With DFT-r2SCAN, we obtain for ZnPtSi in F$\bar{4}$3m, cubic a unit cell volume (Z = 4) of 195.5 Å³ and a volume per atom of 16.29 Å³. With DFT-r2SCAN, we obtain for Al$_2$Cu$_3$CoHf$_2$ in P3m1, trigonal a unit cell volume of 118.6 Å³, a number of atoms in the cell of 8 and a volume per atom of 14.82 Å³. Calculations on Fe$_2$NiPb$_2$Ba$_2$O$_8$ in I4/mmm, tetragonal with r2SCAN+U+rVV10 yield a unit cell volume of 460.2 Å³, a number of formula units Z of 2 and a volume per atom of 15.34 Å³. With DFT-PBEsol, we obtain for BiAg$_3$Te$_4$ in C2/m, monoclinic a unit cell volume of 421.8 Å³ and a number of formula units Z of 2. With DFT-r2SCAN, we obtain for ScNiC in P42/mmc a unit cell volume of 77.88 Å³ and a number of atoms in the cell of 6. With PET-MAD-S 1.6 (machine-learned potential), we obtain for Zr$_2$MoN$_3$ in P$\bar{3}$m1, trigonal a unit cell volume (Z = 1) of 68.73 Å³. With DFT-PBEsol, we obtain for beta-Lu$_2$Si$_2$O$_7$ a unit cell volume (22 atoms) of 275.1 Å³ and a volume per atom of 12.50 Å³. Calculations on AlPdCaGe in R3m, rhombohedral with rVV10 yield a unit cell volume (hexagonal axes) of 256.3 Å³ and a number of atoms in the cell of 12. With DFT-PBEsol, we obtain for kagome FeGe a unit cell volume of 82.67 Å³, a number of formula units Z of 3 and a volume per atom of 13.78 Å³. With SevenNet-0 (machine-learned potential), we obtain for Ga$_2$AuAgSm in P4/nmm, tetragonal a unit cell volume (10 atoms) of 207.1 Å³. Calculations on Na$_2$CsH$_2$F in Immm, orthorhombic with PET-MAD-S 1.6 (machine-learned potential) (remark: doubtful: it relaxed to a cell whose proportions differ from the given one's by over 8%) yield a unit cell volume of 221.2 Å³, a number of formula units Z of 2 and a volume per atom of 18.43 Å³. With revPBE, we obtain for delta-TaN a unit cell volume (Z = 4) of 87.15 Å³ and a volume per atom of 10.89 Å³. With r2SCAN+rVV10, we obtain for LuRb$_3$F$_6$ in I4/mmm, tetragonal a unit cell volume (20 atoms) of 442.0 Å³. Calculations on cubic Mg$_2$Ge with B3LYP yield a unit cell volume (12 atoms) of 263.2 Å³. With r2SCAN+D3(BJ)-ATM, we obtain for SnAgSr in P$\bar{6}$m2, hexagonal a unit cell volume of 81.75 Å³ and a number of formula units Z of 1. With DFT-r2SCAN, we obtain for Sc7Zn2B10 in Cmmm a unit cell volume (Z = 2) of 448.0 Å³. With DFT-r2SCAN, we obtain for BaMgRu2Ge2 in P4mm a unit cell volume (6 atoms) of 132.2 Å³ and a volume per atom of 22.03 Å³. Calculations on CuCNSe in R3m, rhombohedral with DFT-PBEsol yield a unit cell volume (hexagonal axes, Z = 3) of 230.7 Å³ and a volume per atom of 19.22 Å³. With DFT-PBEsol, we obtain for YIr$_2$O$_6$ in P$\bar{3}$1m, trigonal a unit cell volume (Z = 1) of 110.8 Å³. With DFT-PBEsol, we obtain for RhMn3Ag2 in Amm2 (remark: not the ground state) a unit cell volume (12 atoms) of 178.4 Å³. Calculations on TiHf$_2$O$_6$ in P$\bar{3}$m1, trigonal with SevenNet-0+D3(BJ) (machine-learned potential) yield a unit cell volume (Z = 1) of 92.12 Å³ and a volume per atom of 10.24 Å³. Calculations on Pb$_2$SeS in R$\bar{3}$m, rhombohedral with DFT-r2SCAN yield a unit cell volume (hexagonal axes) of 336.6 Å³, a number of formula units Z of 3 and a volume per atom of 28.05 Å³. With DFT-r2SCAN, we obtain for Ti2NbAl9 in C2/m a unit cell volume (24 atoms) of 375.9 Å³ and a volume per atom of 15.66 Å³. With optPBE-vdW, we obtain for Ta$_2$HfCN$_2$ in I4mm, tetragonal a unit cell volume of 137.0 Å³ and a number of formula units Z of 2.